Computed values

[r2SCAN with independent particles and HSE06's gap, at long wavelengths] La₂Ti₄O₁₁ (#4), gap: HSE06, wavelength: 589, thickness: 500: long-wavelength refractive index (IPA) = 2.34, long-wavelength birefringence in the independent-particle approximation = 0.128